{"compound": "ZrTaCo", "space_group": "Fddd, No. 70", "method": "r²SCAN", "formation energy [eV/atom]": -0.13}
{"compound": "La5RuPb3", "space_group": "P63/mcm", "method": "r²SCAN", "permittivity at 633 nm (ε1)": 4.4, "permittivity at 633 nm (ε2)": 19}
{"compound": "calcium oxalate (CaC2O4)", "space_group": "Pmna, No. 53", "system": "carbon vacancy defect (VC), Wyckoff position 4h (0, 0.43, 0.93)", "method": "r2SCAN with HSE06 band edges", "unpaired electrons (charge +1)": 1, "unpaired electrons (charge 0)": 0.00, "unpaired electrons (charge -1)": 1}
{"compound": "Y0.4O0.6 glass", "system": "tin incorporated on the yttrium site (SnY), site-to-site average", "method": "r²SCAN", "remark": "the same calculation in HSE06 failed its lab check; a learned potential made the glass", "transition level above valence band (+1/0) [eV]": 2.90, "transition level above valence band (0/-1) [eV]": 1.78, "transition level above valence band (+1/-1) [eV]": 2.34}
{"compound": "CaYIr6B4", "space_group": "Pmmm", "method": "r²SCAN", "elastic constant (C11) [GPa]": 452, "elastic constant (C12) [GPa]": 154, "elastic constant (C13) [GPa]": 155, "elastic constant (C22) [GPa]": 442, "elastic constant (C23) [GPa]": 156, "elastic constant (C33) [GPa]": 442}
{"compound": "Ca4CmO(BO3)3", "space_group": "Cm, No. 8", "method": "r²SCAN", "net moment [μB per formula unit]": 0.00}
{"compound": "AcCmZr2O7", "space_group": "Imma", "method": "r²SCAN", "distance to the next valence band of its spin [eV]": 0.36}
{"compound": "RuRh2Pd2", "space_group": "P-3m1, No. 164", "method": "r²SCAN", "elastic constant (C11) [GPa]": 440, "elastic constant (C12) [GPa]": 179, "elastic constant (C13) [GPa]": 133, "elastic constant (C33) [GPa]": 411, "elastic constant (C44) [GPa]": 58.6, "elastic constant (C14) [GPa]": -4.1}
{"compound": "La3NiAl3Ge2", "space_group": "P-62m, No. 189", "method": "r²SCAN", "shear modulus [GPa]": 35.4, "Young's modulus [GPa]": 91.6, "Poisson ratio": 0.29, "density [g/cm³]": 5.81, "hydrostatic bulk modulus [GPa]": 72.5, "universal anisotropy index": 2.7}
{"compound": "Sr2Pd4P3", "space_group": "I-4m2, No. 119", "system": "(1 0 0) slab, thickness t = 8.4 Å", "method": "PET-OMat-S (machine-learned potential)", "surface energy [J/m2]": 0.95}
{"compound": "V2Pd9Sb", "space_group": "P4/mmm, No. 123", "method": "r²SCAN", "formation energy [eV/atom]": -0.30}
{"compound": "MgHgZn2S4", "space_group": "I-42m, No. 121", "system": "self-trapped hole (STH)", "method": "r²SCAN", "remark": "no self-trapped carrier was found", "trapping energy [eV]": 0.00}
{"compound": "HgCdTe2", "space_group": "Cm", "system": "at 300 K", "method": "r2SCAN+rVV10", "lattice thermal conductivity within one 100 nm grain (a) [W/(m K)]": 0.46, "lattice thermal conductivity within one 100 nm grain (b) [W/(m K)]": 0.60, "lattice thermal conductivity within one 100 nm grain (c) [W/(m K)]": 0.50}
{"compound": "TaMn", "space_group": "Pm-3m, No. 221", "method": "r²SCAN", "absorption of a small sphere in water (400 to 700 nm) [μm²/μm³]": 6.6, "absorption of a small sphere in water (700 to 1350 nm) [μm²/μm³]": 1.8}
{"compound": "LaPt2Ga2", "space_group": "P4/nmm, No. 129", "method": "r²SCAN", "width of hyperbolic range [eV]": 0.00, "mean interband ε2 from 800 to 2500 nm": 38}
{"compound": "La4Ni3Au", "space_group": "Pmm2", "method": "r²SCAN", "states at the Fermi level [per eV per atom]": 0.80}
{"compound": "Ag2HgSnSe2S2", "space_group": "Fmm2, No. 42", "method": "r2SCAN+rVV10", "elastic constant (C11) [GPa]": 70.5, "elastic constant (C12) [GPa]": 32.8, "elastic constant (C13) [GPa]": 46.7, "elastic constant (C22) [GPa]": 74.2, "elastic constant (C23) [GPa]": 49.0, "elastic constant (C33) [GPa]": 67.9}
{"compound": "KLi2Bi3S6", "space_group": "C2/m", "method": "r²SCAN", "band centre from the valence band top (filled shells, S 3p) [eV]": -1.97}
{"compound": "Rb2RuClBr5", "space_group": "I4mm", "system": "on the lattice of Cs2RuClBr5", "method": "PBEsol+DMFT", "largest lasting moment of a d shell in the paramagnet [μB]": 1.749, "largest instantaneous moment of a d shell [μB]": 2.141}
{"compound": "zavaritskite (bismuth oxyfluoride)", "space_group": "P4/nmm, No. 129", "system": "F 1s, reference: LiF, in space group 225", "method": "r²SCAN", "binding energy shift [eV]": -0.33, "initial state part of the shift [eV]": 1.84, "screening part of the shift [eV]": -2.17}
{"compound": "PaPo2", "space_group": "Immm, No. 71", "method": "r2SCAN+rVV10", "plasma frequency [eV]": 1.60, "rms Fermi velocity [×10⁵ m/s]": 3.07, "resistivity times mean free path [×10⁻¹⁶ Ω m²]": 116, "lowest plasma frequency [eV]": 0.19, "highest plasma frequency [eV]": 2.72, "resistivity times mean free path along best axis [×10⁻¹⁶ Ω m²]": 49.1}
{"compound": "CsRb2VSe4", "space_group": "I-42m", "method": "r2SCAN+rVV10 shifted to the HSE06 gap", "refractive index at 589 nm (across c)": 2.55, "refractive index at 589 nm (along c)": 2.71}
{"compound": "La2PdZn3", "space_group": "Fmmm, No. 69", "method": "r²SCAN", "volume [Å³/atom]": 22.6}
{"compound": "PbGe3S4", "space_group": "Pm", "method": "r2SCAN+rVV10", "formation energy [eV/atom]": -0.36}
{"compound": "HfMoAl", "space_group": "Pnma, No. 62", "method": "r²SCAN", "unscreened plasma energy of free electrons [eV]": 3.56, "least unscreened plasma energy over polarisations [eV]": 2.69, "lowest plasmon [eV]": 18.46, "sunlight absorbed by an opaque piece [%]": 44, "daylight through a 10 nm film [%]": 22, "width of hyperbolic range [eV]": 0.00}
{"compound": "CaNiIn", "space_group": "C2/m, No. 12", "method": "r²SCAN", "elastic constant (C11) [GPa]": 78.3, "elastic constant (C12) [GPa]": 54.0, "elastic constant (C13) [GPa]": 29.0, "elastic constant (C22) [GPa]": 87.7, "elastic constant (C23) [GPa]": 32.2, "elastic constant (C33) [GPa]": 78.3}
{"compound": "Ir5Sn6Bi", "space_group": "I4mm, No. 107", "method": "r²SCAN", "formation energy [eV/atom]": -0.21}
{"compound": "LiHgSBr", "space_group": "Pmma, No. 51", "method": "r2SCAN+rVV10", "electron mass (along c) [m_e]": 0.32, "electron mass (along a) [m_e]": 0.39, "electron mass (along b) [m_e]": 0.60}
{"compound": "ErAuCu4", "space_group": "F-43m", "method": "r²SCAN", "volume [Å³/atom]": 14.6}
{"compound": "Mg5NpN5", "space_group": "C2/m, No. 12", "method": "r²SCAN", "sizes of spin moments (with spin-orbit coupling, Np) [μB]": 1.07}
{"compound": "Sr3Ge2O7", "space_group": "I4/mmm, No. 139", "system": "-1.5% [110] uniaxial strain", "method": "r²SCAN", "hole mass (harmonic mean over directions) [m_e]": 1.283, "energy relative to the unstrained cell [meV/atom]": 2.558, "uniaxial stress, positive in tension [GPa]": -4.245}
{"compound": "Sr3La4O9", "space_group": "Cc, No. 9", "system": "conduction electrons", "method": "r2SCAN with spin–orbit coupling", "Seebeck coefficient at 600 K (doping 1e+18 per cm³) [μV/K]": -692, "Seebeck coefficient at 600 K (doping 1e+19 per cm³) [μV/K]": -494, "Seebeck coefficient at 600 K (doping 1e+20 per cm³) [μV/K]": -298, "Seebeck coefficient at 600 K (doping 1e+21 per cm³) [μV/K]": -118}